DFT results

Crystal & Space group & Case & Functional & Result \\
\hline
FeRh$_3$Zn$_2$ & No. 123 & - & r²SCAN & unscreened plasma energy of free electrons 5.14 eV; least unscreened plasma energy over polarisations 2.99 eV; lowest plasmon 19.01 eV; plasmonic quality −ε1/ε2 at 633 nm 0.01; sunlight absorbed by an opaque piece 39 %; daylight through a 10 nm film 20 % \\
ZnBe$_2$Te$_3$ & No. 9 & - & r²SCAN & r2SCAN gap without the coupling 2.39 eV \\
Sr2Pd4Sb3P & P-4m2 & - & HSE & computed band gap with spin-orbit coupling 0.00 eV \\
HgCd$_2$Se$_2$S & No. 36 & N substitutional on S, in the growth that favours it most & r²SCAN+rVV10 with HSE06 band edges & formation energy with Fermi level at valence band top (charge 0) 4.30 eV; formation energy with Fermi level at valence band top (charge -1) 4.37 eV \\